First-principles data

r²SCAN+rVV10 gives orthorhombic CeSnSe4 (Imm2, #44) a net moment of 0.00 μB/formula unit.
r²SCAN+U predicts that monoclinic Cu2CoSiO5 (C2/m, #12) has a net moment of 0.00 μB/formula unit.
DFT (PBEsol) gives B2 DyAl (remark: other calculations of this phase find no net moment) a net moment of 4.72 μB/formula unit.
r²SCAN+U predicts that trigonal BaCaFe4O8 (P-31m, #162) has a net moment of 0.00 μB/formula unit.